Computed values

Compound, Space group, System, Theory, Remark, Result
orthorhombic Ru₄Al₃Ge, Pmmm, -, HISS+SOC, "doubtful: the k-mesh, or the interpolation on it, may be too coarse", density of states within about 0.2 eV of the Fermi level 0.373 states/eV per atom
tetragonal Cu₃FeS₄, I4̄2m, -, optB88-vdW+SOC, -, "density of states within about 0.2 eV of the Fermi level 0.606 states/eV per atom; largest spin moment on one atom 2.259 μB; largest orbital moment on one atom, in size 0.037 μB"
MoSiO2, P3m1, -, r²SCAN+rVV10, -, density of states within about 0.2 eV of the Fermi level 0.341 states/eV per atom; mean Fermi velocity 5.507 10⁵ m/s
PdSn2, Fm-3m, -, DFT-HSE06, -, density of states within about 0.2 eV of the Fermi level 0.312 states/eV per atom; mean Fermi velocity 11.72 10⁵ m/s; shear modulus (Hill average) 24.08 GPa; Young's modulus (Hill average) 66.36 GPa; elastic constant C11 123.9 GPa; elastic constant C12 73.99 GPa
B2 TiPd, -, pressure: 2.5 GPa, DFT-PBEsol, -, density of states within about 0.2 eV of the Fermi level 1.521 states/eV per atom; mean Fermi velocity 3.634 10⁵ m/s
trigonal GaB₂NSb₂, P3m1, -, DFT-HSE06, -, density of states within about 0.2 eV of the Fermi level 0.064 states/eV per atom
rhombohedral Sr₂PtLi, R3m, -, rMS-RPBEl, -, density of states within about 0.2 eV of the Fermi level 0.643 states/eV per atom
rhombohedral Cu₂Ni₃Ge₂, R3̄m, "(0001) slab, thickness t = 12.3 Å", DFT-HSE06, -, density of states within about 0.2 eV of the Fermi level 0.292 states/eV per atom
trigonal ZrNbCSi, P3̄m1, -, DFT-HSE06, -, density of states within about 0.2 eV of the Fermi level 0.290 states/eV per atom
orthorhombic Zr₂PdSi₂, Immm, pressure: 6 GPa, r²SCAN+rVV10, -, density of states within about 0.2 eV of the Fermi level 0.546 states/eV per atom
tetragonal CaAg₂Ge₂, I4/mmm, uniaxial strain ∥ [110]: +1%, DFT-PBEsol, -, "density of states within about 0.2 eV of the Fermi level 0.289 states/eV per atom; energy relative to the unstrained cell 0.342 meV/atom; uniaxial stress, positive in tension 0.537 GPa"
γ′-TaCo₃, -, +0.75% shear deformation between [001] and [110], DFT-r2SCAN, -, density of states within about 0.2 eV of the Fermi level 0.717 states/eV per atom; mean Fermi velocity 2.934 10⁵ m/s; energy relative to the unstrained cell 0.394 meV/atom; shear stress 1.424 GPa
tetragonal Ca₂ZnSnN, P4/mmm, in the unit cell of Ca₂MgSnN, r²SCAN+D3(BJ), -, density of states within about 0.2 eV of the Fermi level 0.503 states/eV per atom
cubic LiRuGa₂, Fm3̄m, -, DFT-HSE06, -, density of states within about 0.2 eV of the Fermi level 0.336 states/eV per atom; mean Fermi velocity 8.718 10⁵ m/s
CoPt₂Cu, -, "(110)-oriented film, ≈8 Å thick, Co → Ir substitution at the outermost Co sites", DFT (LDA), -, density of states within about 0.2 eV of the Fermi level 1.194 states/eV per atom; spin polarisation near the Fermi level -29.52 %; largest spin moment on one atom 1.924 μB
tetragonal TaCo₂Al₅, I4/mmm, -, DFT-HSE06, -, density of states within about 0.2 eV of the Fermi level 0.103 states/eV per atom; shear modulus (Hill average) 121.2 GPa; Young's modulus (Hill average) 291.0 GPa; elastic constant C11 323.8 GPa; elastic constant C12 89.33 GPa; elastic constant C13 87.93 GPa
trigonal LaYCu₂Si₂, P3̄m1, -, r²SCAN+D3(BJ)+SOC, -, density of states within about 0.2 eV of the Fermi level 0.316 states/eV per atom
cubic CuInSn, F4̄3m, "(1 1 0) slab, thickness t = 17.8 Å", DFT (LDA), doubtful, density of states within about 0.2 eV of the Fermi level 0.344 states/eV per atom
trigonal ZnLaNi₂As₂, P3̄m1, in the unit cell of MgLaNi₂As₂, LDA (VWN), -, density of states within about 0.2 eV of the Fermi level 0.657 states/eV per atom
LaNi3Cu2, P6/mmm, "+2.4% biaxial strain in the (0001) plane, other dimensions held", DFT-PBEsol, -, "density of states within about 0.2 eV of the Fermi level 0.602 states/eV per atom; energy relative to the unstrained cell 15.31 meV/atom; mean in-plane stress, positive in tension 6.806 GPa"
rhombohedral ScZrPSe, R3m, -, DFT-r2SCAN, -, density of states within about 0.2 eV of the Fermi level 0.288 states/eV per atom; mean Fermi velocity 3.277 10⁵ m/s
tetragonal Mo₄N₃, I4/mmm, in the unit cell of Nb₄N₃, GAM, -, density of states within about 0.2 eV of the Fermi level 1.091 states/eV per atom
HfAgNiCu, Pmmm, -, DFT-PBEsol, -, density of states within about 0.2 eV of the Fermi level 0.604 states/eV per atom; mean Fermi velocity 4.486 10⁵ m/s; shear modulus (Hill average) 43.28 GPa; Young's modulus (Hill average) 118.5 GPa; Poisson's ratio (Hill average) 0.369; longitudinal speed of sound in a polycrystal 4.249 km/s
orthorhombic YGe₃, Cmcm, +2.4% (010) biaxial strain, HISS, -, "density of states within about 0.2 eV of the Fermi level 0.272 states/eV per atom; energy relative to the unstrained cell 12.73 meV/atom; mean in-plane stress, positive in tension 3.917 GPa"
tetragonal AuSn₅Sb₄, I4/mmm, "(1 0 0) slab, thickness t = 4.2 Å", DFT-HSE06, doubtful, density of states within about 0.2 eV of the Fermi level 0.380 states/eV per atom
cubic CoSc₃N, Pm3̄m, -, SCAN, -, density of states within about 0.2 eV of the Fermi level 0.945 states/eV per atom; spin polarisation near the Fermi level 33.98 %; largest spin moment on one atom 1.837 μB
RuZn, Pm-3m, -, MS-PBEl, -, density of states within about 0.2 eV of the Fermi level 0.793 states/eV per atom; mean Fermi velocity 5.202 10⁵ m/s; spin polarisation near the Fermi level -44.75 %; largest spin moment on one atom 0.964 μB
trigonal Hf₃TaSn₂, P3̄m1, in the unit cell of Ti₃TaSn₂, MGGAC, -, density of states within about 0.2 eV of the Fermi level 0.451 states/eV per atom
tetragonal HfCo₂B₂, I4/mmm, "(1 0 0) slab, thickness t = 3.4 Å", DFT-HSE06, -, density of states within about 0.2 eV of the Fermi level 0.509 states/eV per atom
Au₂Cu₈Ge, -, "(100)-oriented film, ~13 Å thick, indexed on the ordered crystal's axes, outermost Au replaced by Hg", DFT-HSE06, -, density of states within about 0.2 eV of the Fermi level 0.295 states/eV per atom
trigonal LaAu₂ZnGe₂, P3̄m1, -, DFT-HSE06, -, density of states within about 0.2 eV of the Fermi level 0.342 states/eV per atom
W2RuCu, Cmmm, -, DFT-PBEsol, -, "density of states within about 0.2 eV of the Fermi level 0.580 states/eV per atom; shear modulus (Hill average) 119.8 GPa; Young's modulus (Hill average) 316.0 GPa; Drude plasma energy (mean over directions) 5.948 eV; resistivity times mean free path, ρλ (mean over directions) 8.970 10⁻¹⁶ Ω m²; Poisson's ratio (Hill average) 0.319"